Computed values

r2SCAN meta-GGA run on trigonal SnGe2 (P-3, #147) finished: unit-cell volume (Z = 24) = 1929 Å³, volume per atom = 26.79 Å³